Computed values

formula & symmetry & functional & result \\
\hline
beta-molybdenum digermanide (MoGe2) & - & PBEsol+DMFT & electronic heat capacity coefficient γ 1.302 mJ/(mol K²) \\
AlY3Se2 & Immm & r²SCAN+rVV10 & energy above hull 45 meV/atom; cohesive energy 5.20 eV/atom; states at Fermi level 0.20 per eV per atom; unenhanced Sommerfeld coefficient 2.82 mJ/(mol K²); density 5.03 g/cm³ \\
K2ZrO3 (potassium metazirconate) & Pnma & r2SCAN & vibrational entropy (50 K) 15.6 J/(mol K); vibrational entropy (100 K) 51.6 J/(mol K); vibrational entropy (200 K) 114.6 J/(mol K); vibrational entropy (298 K) 161.4 J/(mol K); vibrational entropy (600 K) 256.2 J/(mol K); vibrational entropy (1000 K) 330.0 J/(mol K) \\
U3MnLi3S8 & R-3m & r2SCAN & energy above hull 50 meV/atom; cohesive energy 4.83 eV/atom; states at Fermi level 0.25 per eV per atom; unenhanced Sommerfeld coefficient 8.8 mJ/(mol K²); density 5.34 g/cm³; formation energy with spin-orbit coupling -1.625 eV/atom \\
PtRh & P4/mmm & PBEsol+DMFT & electronic heat capacity coefficient γ 9.726 mJ/(mol K²) \\
Ru5Sr2B4 & Fmmm & r2SCAN & energy above hull 94 meV/atom; cohesive energy 5.71 eV/atom; states at Fermi level 0.55 per eV per atom; unenhanced Sommerfeld coefficient 14.3 mJ/(mol K²); density 7.55 g/cm³ \\
Ga2RhSr8 & C2/m & r2SCAN & energy above hull 88 meV/atom; cohesive energy 2.51 eV/atom; states at Fermi level 0.25 per eV per atom; unenhanced Sommerfeld coefficient 6.6 mJ/(mol K²); density 3.90 g/cm³ \\
Ca3Pd4Sb4 & Immm & r2SCAN & energy above hull 2 meV/atom; cohesive energy 3.89 eV/atom; states at Fermi level 0.37 per eV per atom; unenhanced Sommerfeld coefficient 9.6 mJ/(mol K²); density 7.04 g/cm³; formation energy with spin-orbit coupling -0.901 eV/atom \\